Calculated properties

LiMg2RuH7 (space group P6_3/mmc, no. 194)
functional: DFT (r2SCAN)
B/G: 1.41
longitudinal wave speed cL: 6.48 km s⁻¹
vt: 3.91 km s⁻¹
average sound velocity: 4.33 km s⁻¹
θD: 616 K
κph,min: 1.8 W/m·K

Y2PdPt (space group P2_1/m, no. 11)
functional: DFT (r2SCAN)
absorptive part ε2 of the interband dielectric function averaged from 800 to 2500 nm: 26

Ca11GaSb9 (space group Iba2, no. 45)
functional: r2SCAN+rVV10
Ga-site Vzz: -3.26 ×10²¹ V/m²
asymmetry parameter of the electric field gradient at Ga: 0.97
Ga quadrupolar coupling constant CQ (absolute value): 13.5 MHz
max. NQR freq. (Ga): 7.71 MHz

Ba2CrTaS6 (space group Fm-3m)
functional: DFT (r2SCAN)
barycentre of the filled part of the S 3p band referenced to the valence band edge Ev: -2.68 eV

Ba2Pt5Si (space group I4mm, no. 107)
functional: DFT (r2SCAN)
average Ba Bader charge: 1.33 e
average Pt Bader charge: -0.84 e
average Si Bader charge: 1.56 e

Ag2ZnGeSe2S2 (space group C2)
functional: DFT (r2SCAN)
enthalpy of formation: -0.42 eV/atom

HfCoNiSn (space group F-43m, no. 216)
functional: DFT (r2SCAN)
absorptive part of the interband relative permittivity at 3 eV: 14
absorptive part of the interband relative permittivity at 5 eV: 14

glassy Sb29Ge10Se61
functional: r2SCAN+rVV10
remark: a learned potential made the glass
⟨Z*⟩ of Ge: 2.56 e
⟨Z*⟩ of Sb: 3.03 e
⟨Z*⟩ of Se: -1.89 e

baddeleyite-type TiO2, at 300 K
functional: DFT (r2SCAN)
κ_lat: 9.3 W/m·K
lattice thermal conductivity without isotope scattering: 9.4 W/m·K
lattice thermal conductivity κL for 100 nm grains: 7.6 W/m·K
lattice contribution to the thermal diffusivity: 3.0 mm²/s
constant-volume heat capacity: 3.07 MJ/(m³ K)
heat-capacity-weighted relative anharmonic linewidth (% of phonon frequency): 1.8
experiment: TiO2 (phase not stated): thermal conductivity 3.4 W/(m K) (ceramic, commercial substrate)

InGa2NAsP (space group Cm, no. 8)
functional: DFT (r2SCAN)
mass density: 5.333 g/cm³
average nearest-neighbour interatomic distance: 2.207 Å

Au2P2S6 (space group C2/m, no. 12)
functional: r2SCAN+rVV10
wavelength of the reflectance dip: 460 nm
R_min at the reflectivity dip: 20 %

Ca2NiRhN2 (space group Pmmm, no. 47)
functional: DFT (r2SCAN)
absorptive part of the interband relative permittivity at 0.5 eV: 32
absorptive part of the interband relative permittivity at 0.75 eV: 14
absorptive part of the interband relative permittivity at 1 eV: 9.2
absorptive part of the interband relative permittivity at 1.25 eV: 6.2
absorptive part of the interband relative permittivity at 1.5 eV: 4.5
absorptive part of the interband relative permittivity at 2 eV: 4.5

ScSi4B18C (space group C2/m), electrons
functional: r2SCAN+SOC
remark: The undoped crystal's own electrons and holes change the coefficient by 10 μV/K or more up to 10¹⁸ per cm³ at 900 K, and the second set's often at heavier doping and lower temperature too. Those values hang on the gap, and on giving electrons and holes the same relaxation time. r2SCAN usually makes a gap too narrow
peak τ-scaled power factor σS²/τ at 300 K: 7.1 ×10¹⁰ W/(m K² s)
peak τ-scaled power factor σS²/τ at 600 K: 19 ×10¹⁰ W/(m K² s)
peak τ-scaled power factor σS²/τ at 900 K: 29 ×10¹⁰ W/(m K² s)

HfZr2TiO8 (space group I-42m), -1% biaxial strain in the (001) plane
functional: r2SCAN+D3(BJ)
calculated lowest direct bandgap: 4.133 eV

SrAu2Ge (space group Cmcm, no. 63)
functional: DFT (r2SCAN)
mass density: 10.5 g/cm³

TePBr (space group P3m1)
functional: HSE06+D3(BJ)
bulk modulus K: 38 GPa

Fr2SrV4O12 (space group P4/mmm, no. 123)
functional: r2SCAN+U
average self-force constant of Fr: 42 N/m
average self-force constant of Sr: 80 N/m
average self-force constant of V: 795 N/m
average self-force constant of O: 252 N/m

Cu2PdO4 (space group C2/m)
functional: r2SCAN+U
total magnetic moment per atom: 0.00 μ_B/atom

BaSr4Ir (space group C2/c, no. 15)
functional: DFT (r2SCAN)
magnetization: 0.018 T
spin polarization at the Fermi level: 0.0 %

Ag2Au3Sn (space group P1, no. 1)
functional: r2SCAN+SOC
enthalpy of formation: -0.04 eV/atom

Mg4Zn3O7 (space group I4/mmm)
functional: DFT-PBEsol
calculated lowest direct bandgap: 2.825 eV

RbErBeF6 (space group P2_1/m, no. 11)
functional: DFT (r2SCAN)
enthalpy of formation: -3.92 eV/atom

SrMg2P2 (space group P-3m1, no. 164)
functional: r2SCAN+SOC
thermopower of the undoped material at 900 K assuming DOS-proportional scattering: -589 μV/K

SrScCu10 (space group Pmmm)
functional: DFT (r2SCAN)
absorptive part of the interband relative permittivity at 0.5 eV: 80
absorptive part of the interband relative permittivity at 0.75 eV: 49
absorptive part of the interband relative permittivity at 1 eV: 27
absorptive part of the interband relative permittivity at 1.25 eV: 17
absorptive part of the interband relative permittivity at 1.5 eV: 11
absorptive part of the interband relative permittivity at 2 eV: 10

FeIr3 (space group P-6m2)
functional: DFT (r2SCAN)
max. atomic moment: 3.08 Bohr magnetons
magnetization: 0.00 T
spin polarization ratio at the Fermi energy (absolute value): 0.00 %
lowest energy among non-FM spin configurations, referenced to FM: -40.3 meV per magnetic atom

CsTlNpSe3 (space group P2_1/m, no. 11)
functional: r2SCAN+rVV10
me*[010]: 5.6 m0

Cr2GaC (space group P6_3/mmc, no. 194)
functional: DFT (r2SCAN)
relative change in cell parameter a (%) for a relative volume change of 1%: 0.33
percent change in lattice parameter c per 1% change in volume: 0.35

Ca3Fe2B4C4AsP (space group Aea2, no. 41), double counting: fixed, bands: pbesol, kelvin: 600
functional: PBEsol+DMFT at 600 K with a fixed double counting
share of the density of states projected onto magnetic ions at the poorer gap edge in dynamical mean-field theory (0 if there is no gap or a wide band sets it): 0.00 %

Y3CuO (space group Cmcm, no. 63)
functional: DFT (r2SCAN)
enthalpy of formation: -1.35 eV/atom

CsNb6S8 (space group P-3, no. 147)
functional: DFT (r2SCAN)
small-sphere absorption in water over the 400–700 nm range: 13 μm²/μm³
small-sphere absorption in water over the 700–1350 nm range: 3.1 μm²/μm³

β-NaN3
functional: derived from diffusion Monte Carlo on cohesion (with LDA's fixed nodes) and from the RPA on formation and cohesion (on r2SCAN's orbitals)
cohesive energy missed by the RPA: 0.06 eV/atom

glassy Sb35Ag15Se50
functional: r2SCAN+rVV10
remark: a learned potential made the glass; this method failed its lab check; its conductivities tend to be low
κAF(600 K): 0.185 W/m·K